Calculated properties

La3RuPd2 [P4/mmm, no. 123] | r2SCAN meta-GGA | states at the Fermi level: 0.48 per eV per atom
YMg4Cu2 [Cmmm, no. 65] | r2SCAN meta-GGA | states at the Fermi level: 0.49 per eV per atom
Sc4Ta2Al3C3 [C2/c, no. 15] | r2SCAN meta-GGA | states at the Fermi level: 0.46 per eV per atom
AuInGa4 [C2/m, no. 12] | r2SCAN meta-GGA | states at the Fermi level: 0.38 per eV per atom